formula & symmetry & method & result \\
\hline
C$_4$Nb$_2$TaW & P4/mmm, no. 123 & r2SCAN meta-GGA & unit cell volume 87.82 Å³; number of formula units Z 1; volume per atom 10.98 Å³ \\
Bi$_2$InMg$_9$ & P4/mmm, no. 123 & r2SCAN meta-GGA & unit cell volume (12 atoms) 279.2 Å³ \\
Ba$_2$O$_6$SnZr & Fm$\bar{3}$m, no. 225 & DFT (PBEsol) & unit cell volume 571.1 Å³; number of atoms in the cell 40 \\
NaTl-type LiZn & Fd-3m & DFT-LDA & unit cell volume (16 atoms) 208.3 Å³; volume per atom 13.02 Å³ \\
AsBrHg$_3$S$_4$ & P6$_3$mc, no. 186 & optB86b-vdW & unit cell volume (Z = 2) 453.1 Å³ \\
GaIn$_7$Sb$_8$ & F$\bar{4}$3m, no. 216 & r2SCAN+rVV10 & unit cell volume 2168 Å³; number of formula units Z 4 \\
CaFeNiSi2 & I-4m2 & r2SCAN-L & unit cell volume 150.2 Å³; number of formula units Z 2 \\
AgLi$_2$NbO$_4$ & P$\bar{6}$m2, no. 187 & PET-MAD-S 1.6 (machine-learned potential) & unit cell volume 104.0 Å³; number of atoms in the cell 8; volume per atom 13.01 Å³ \\
FeGeS & P21/c & r2SCAN meta-GGA & unit cell volume (12 atoms) 167.9 Å³ \\
SiV$_2$ & I4/mcm, no. 140 & PET-OMat-S (machine-learned potential) & unit cell volume (12 atoms) 160.6 Å³ \\
AsO$_6$Ra$_2$Y & Fm$\bar{3}$m, no. 225 & r2SCAN meta-GGA & unit cell volume 572.2 Å³; number of formula units Z 4; volume per atom 14.30 Å³ \\
C$_2$SiTi & R3m, no. 160 & rev-vdW-DF2 & unit cell volume (hexagonal axes) 281.8 Å³; number of formula units Z 6 \\
Au2Bi & Fd-3m & DFT (PBEsol) & unit cell volume 506.5 Å³; number of atoms in the cell 24 \\